Calculated properties

At the r²SCAN level, cubic Laves phase NdPt2 shows a smallest platinum–platinum separation d_min of 2.74 Å and a Nd–Pt nearest-neighbor distance of 3.22 Å.
According to r²SCAN, hexagonal ScNi7 (P-6m2, no. 187) has a smallest nickel–nickel separation d_min of 2.38 Å and a Sc–Ni nearest-neighbor distance of 2.54 Å.
According to r²SCAN+rVV10, monoclinic KLaI4 (P2/m, no. 10) has a La–I nearest-neighbor distance of 3.11 Å and a K–I nearest-neighbor distance of 3.42 Å.
At the r²SCAN level, orthorhombic Sr2RhSi (Amm2, no. 38) shows a Rh–Si nearest-neighbor distance of 2.33 Å, a Sr–Rh nearest-neighbor distance of 3.17 Å and a Sr–Si nearest-neighbor distance of 3.19 Å.
At the r²SCAN+rVV10 level, monoclinic C12H17NS (P2_1, no. 4) shows a H–N nearest-neighbor distance of 1.02 Å, a C–H nearest-neighbor distance of 1.08 Å, a smallest carbon–carbon separation d_min of 1.39 Å, a C–N nearest-neighbor distance of 1.40 Å and a C–S nearest-neighbor distance of 1.76 Å.
At the r²SCAN level, cubic La7YAl8O24 (Pm-3m, no. 221) shows an Al–O nearest-neighbor distance of 1.88 Å, an Y–O nearest-neighbor distance of 2.64 Å and a La–O nearest-neighbor distance of 2.66 Å.
According to r²SCAN, YMg16Al12 (R3m) has a smallest aluminum–aluminum separation d_min of 2.66 Å, a Mg–Al nearest-neighbor distance of 2.80 Å, a smallest magnesium–magnesium separation d_min of 3.03 Å and an Y–Mg nearest-neighbor distance of 3.08 Å.
At the r²SCAN+U level, monoclinic chromic sulphate (P2_1/c, no. 14) shows a S–O nearest-neighbor distance of 1.47 Å and a Cr–O nearest-neighbor distance of 1.95 Å.
According to r²SCAN+rVV10, monoclinic MnTi4Te8 (C2/m, no. 12) has a Ti–Te nearest-neighbor distance of 2.73 Å and a Mn–Te nearest-neighbor distance of 2.80 Å.
At the r²SCAN level, monoclinic CsGdP4O12 (P2_1/c, no. 14) shows a P–O nearest-neighbor distance of 1.48 Å, a Gd–O nearest-neighbor distance of 2.33 Å and a Cs–O nearest-neighbor distance of 3.08 Å.
At the r²SCAN level, monoclinic BaLaCdTaO6 (Cm, no. 8) shows a Ta–O nearest-neighbor distance of 1.94 Å, a Cd–O nearest-neighbor distance of 2.27 Å, a La–O nearest-neighbor distance of 2.41 Å and a Ba–O nearest-neighbor distance of 2.57 Å.
At the r²SCAN level, CaNi4Ir (Cmmm) shows a smallest nickel–nickel separation d_min of 2.43 Å, a Ni–Ir nearest-neighbor distance of 2.48 Å and a Ca–Ni nearest-neighbor distance of 2.87 Å.
At the r²SCAN+rVV10 level, monoclinic C12H8F2N2 (P2_1/c, no. 14) shows a C–H nearest-neighbor distance of 1.08 Å, a smallest nitrogen–nitrogen separation d_min of 1.26 Å, a C–F nearest-neighbor distance of 1.35 Å and a smallest carbon–carbon separation d_min of 1.38 Å.
At the r²SCAN+rVV10 level, PbSn3Se4 (Cmmm) shows a Sn–Se nearest-neighbor distance of 2.98 Å and a Pb–Se nearest-neighbor distance of 3.05 Å.
According to r²SCAN+rVV10, trigonal Sr2SBr2 (P-3m1, no. 164) has a Sr–Br nearest-neighbor distance of 3.02 Å and a Sr–S nearest-neighbor distance of 3.05 Å.
According to r²SCAN, trigonal HfFe2P2 (P-3m1, no. 164) has a Fe–P nearest-neighbor distance of 2.22 Å and a Hf–P nearest-neighbor distance of 2.68 Å.